crystal	space group	functional	remark	result
InNbO4	Pnc2	DFT-r2SCAN	signs depend on the cell's orientation	d33 coefficient for second-harmonic generation -3.86 pm/V; d32 coefficient for second-harmonic generation -2.88 pm/V; d31 coefficient for second-harmonic generation -2.48 pm/V
AgAlTeS	I212121	DFT-r2SCAN	signs depend on the cell's orientation	d14 coefficient for second-harmonic generation -11.6 pm/V
BaSrNi2O6	P-6m2	DFT-r2SCAN	signs depend on the cell's orientation	d22 coefficient for second-harmonic generation -0.45 pm/V
chalcopyrite ZnSiP2	I-42d	DFT-r2SCAN	signs depend on the cell's orientation	d14 coefficient for second-harmonic generation 52.4 pm/V
C7H3N2NaO6	P3121	DFT-r2SCAN	signs depend on the cell's orientation	d11 coefficient for second-harmonic generation 2.12 pm/V
Bi3GaO6	Cmc21	DFT-r2SCAN	signs depend on the cell's orientation	d31 coefficient for second-harmonic generation 5.70 pm/V; d32 coefficient for second-harmonic generation 5.48 pm/V; d33 coefficient for second-harmonic generation -1.30 pm/V
Sr3SnS4	Pmm2	DFT-r2SCAN	signs depend on the cell's orientation	d31 coefficient for second-harmonic generation -242 pm/V; d33 coefficient for second-harmonic generation -44.8 pm/V; d32 coefficient for second-harmonic generation -3.56 pm/V
AlVO4	C2221	DFT-r2SCAN	signs depend on the cell's orientation	d14 coefficient for second-harmonic generation 2.75 pm/V
Ba3SrMg4F16	Cm	DFT-r2SCAN	signs depend on the cell's orientation	d12 coefficient for second-harmonic generation -0.07 pm/V; d33 coefficient for second-harmonic generation -0.03 pm/V; d11 coefficient for second-harmonic generation 0.02 pm/V; d32 coefficient for second-harmonic generation 0.02 pm/V; d13 coefficient for second-harmonic generation 0.01 pm/V; d31 coefficient for second-harmonic generation 0.01 pm/V
CaZrGe2O7	C2	DFT-r2SCAN	signs depend on the cell's orientation	d14 coefficient for second-harmonic generation -0.97 pm/V; d23 coefficient for second-harmonic generation 0.95 pm/V; d16 coefficient for second-harmonic generation -0.64 pm/V; d22 coefficient for second-harmonic generation -0.55 pm/V
SrSnN2	I-42d	DFT-r2SCAN	signs depend on the cell's orientation	d14 coefficient for second-harmonic generation 9.71 pm/V
CaGeTe2	Pm	DFT-r2SCAN	signs depend on the cell's orientation	d12 coefficient for second-harmonic generation 537 pm/V; d33 coefficient for second-harmonic generation -251 pm/V; d11 coefficient for second-harmonic generation 205 pm/V; d32 coefficient for second-harmonic generation 14.5 pm/V; d31 coefficient for second-harmonic generation 13.4 pm/V; d13 coefficient for second-harmonic generation -7.67 pm/V